Computed values

| Compound | Symmetry | Case | Functional | Remark | Result |
|---|---|---|---|---|---|
| La12Fe6Ga | Im-3, no. 204 | - | r²SCAN | - | main component Vzz of the EFG tensor at La -10.2 ×10²¹ V/m²; EFG asymmetry parameter η at the La site 0.39; abs(CQ) for La 50.8 MHz; highest NQR transition frequency for La 10.7 MHz; main component Vzz of the EFG tensor at Fe 3.22 ×10²¹ V/m²; EFG asymmetry parameter η at the Fe site 0.68 |
| KPO2NH | R-3, no. 148 | (0001) face, H (out of KH) termination above O, N, P, K (out of KH) and O, from the bulk band edges | HSE | - | surface electron affinity 0.61 eV |
| Na2MnSnS4 | I-4, no. 82 | biaxial ε∥ = +2%, (001) plane | r²SCAN | - | atomic volume 25.2 A^3/atom |
| NbPt2 | Immm, no. 71 | biaxial ε∥ = -0.8%, (001) plane | HSE | without LO-TO splitting | highest Γ-point phonon frequency 207 cm⁻¹ |
| Nb3C2 | R-3c, no. 167 | - | r²SCAN | - | shear modulus μ 132 GPa; E 339 GPa; Poisson's coefficient ν 0.29; mass density 7.73 g/cc; bulk modulus 267 GPa; universal anisotropy 0.00 |
| In2AlGa2P4As | Cm | +2.4% uniaxial strain along [100] | r²SCAN | - | computed bandgap 1.39 eV |
| Cu6IrO8Cl | Fm-3m, no. 225 | - | r²SCAN shifted to the HSE06 gap | - | n(0) 2.60; ε_inf 6.74; optical constant n at 589 nm 2.89; direct absorption edge (α = 1 μm⁻¹) 2.49 eV; computed offset of the absorption onset above the band gap 0.02 eV; direct absorption edge (α = 10 μm⁻¹) 2.90 eV |
| CuInHfS4 | Imma, no. 74 | - | r²SCAN | - | root-mean-square displacement of Cu along one axis at 298 K 0.114 Å; root-mean-square displacement of In along one axis at 298 K 0.105 Å; root-mean-square displacement of Hf along one axis at 298 K 0.096 Å; root-mean-square displacement of S along one axis at 298 K 0.089 Å |